According to GW (G0W0@r²SCAN), BaBe2N2 in I4/mcm has a calculated band gap Eg of 2.71 eV.
According to HSE06, Hg3ZnSe4 in I-42m, #121 has a calculated band gap Eg of 0.36 eV.
At the HISS level, Mo2Ru2CoIrSi6 in Fmm2, #42 shows a calculated band gap Eg of 0.00 eV.
At the HSE06 level, CsSrNbS4 in P21/m, #11 shows a calculated band gap Eg of 3.11 eV.